Calculated properties

DD-r2SCANH with spin-orbit coupling run on GeHg2Se4 in I-4 finished: calculated E_gap = 1.19 eV; vs expt.: band gap = 1.17 eV (low-temperature tetragonal)
DFT-r2SCAN run on MgP8Sc in P-1 finished: crystallographic density Dx = 2.68 g/cm3, cohesive energy of the solid = 3.76 eV per atom, total density of states (TDOS) at EF = 0.18 per eV per atom
vdW-DF-C09 run on GeSc2Se4, two-dimensional (2D) nanosheet (remark: doubtful: the gap is so narrow that the bands may be crossed or inverted) finished: calculated direct gap Eg,dir = 0.680 eV
MACE-MPA-0+D3(BJ) (machine-learned potential) run on ZnCS3 in R-3c finished: lowest zone-center optical phonon frequency (negative if imaginary) = -31.05 cm⁻¹
HSE (33% exact exchange) defect energies in mass action run on GaAs (dopant: Mg, doping density: 10^18.3/cm³, growth: 800 °C at anion share 0.94) finished: log₁₀ of the free-hole density nh in cm⁻³ = 18.28, log₁₀ of the charge carried by compensating defects in e per cm³ = 16.88
r2SCAN+U run on Fe4Li2O7 in P1 finished: average volume per atom = 9.7 Å³ per atom
DFT-HSE06 run on GaLiMg2S4 in I-42m finished: calculated E_gap = 4.37 eV
DFT-PBE run on Li2BaMg2 in I4/mmm finished: crystallographic density Dx = 2.16 g/cm3, energy relative to the most stable decomposition products = 76 meV atom⁻¹, cohesive energy of the solid = 1.60 eV per atom, total density of states (TDOS) at EF = 0.73 per eV per atom
DFT-r2SCAN run on GeN6P2Th in P1 finished: static dielectric constant = 22.8
WC run on MoP in P-6m2, at 4 gigapascals finished: electronic density of states near the Fermi level (within about 0.2 eV) = 0.373 states/eV per atom, ⟨vF⟩ = 6.426 10⁵ m/s
DFT-PBEsol run on wurtzite AlN in P63mc, -0.75% uniaxial strain along [11-20] finished: G_VRH = 119.6 GPa, Young's modulus (Voigt–Reuss–Hill average) = 300.3 GPa, strain energy = 0.604 meV atom⁻¹, uniaxial stress (+ tensile, − compressive) = -2.419 GPa, Poisson's ratio from the Hill-averaged bulk and shear moduli = 0.256; vs expt.: unstrained AlN (P63mc): shear modulus = 131 GPa, Young's modulus = 310 GPa (ceramic, 99.8% purity), Poisson's ratio = 0.24 (ceramic, 298 K, hot-pressed)
DFT-r2SCAN run on As5Ru7Sc4Si in P4/nmm finished: K0 = 185 GPa
DFT (LDA) run on AsBrZr, two-dimensional (2D) nanosheet, 2L, θ = 180°, As atop Br finished: adhesion energy between the two layers = 0.135 J/m2
r2SCAN+rVV10 run on C2O5Ti in Immm finished: crystallographic density Dx = 2.52 g/cm3, cohesive energy of the solid = 6.18 eV per atom
HSE06@PBE run on zinc-blende ZnS in F-43m, at 4.5 GPa finished: calculated direct gap Eg,dir = 3.667 eV; vs expt.: ZnS (β, F-43m) at ambient pressure: band gap = 3.66 eV
G0W0 with spin-orbit coupling run on AgF3Pb in R3c finished: calculated E_gap = 4.91 eV